{"compound": "YInP2O8", "space_group": "I-4m2", "method": "PET-OMAD-S (machine-learned potential)", "unit cell volume [Å³]": 276.4, "number of formula units Z": 2, "volume per atom [Å³]": 11.52}
{"compound": "MgTi3N", "space_group": "Pm-3m", "method": "DFT (PBEsol)", "volume of the unit cell [Å³]": 71.46, "number of formula units Z": 1}